Calculated properties

With r²SCAN with spin-orbit coupling, we obtain for chalcopyrite As$_{2}$CdSn (#122) a r2SCAN+SOC band gap of 0.00 eV.
Calculations on the praseodymium rhodium boride PrRh4B4 (P42/nmc, no. 137) with r2SCAN yield a real part ε$_{1}$ of the complex permittivity for 633 nm light of 0.62 and an ε$_{2}$ at 633 nm of 19.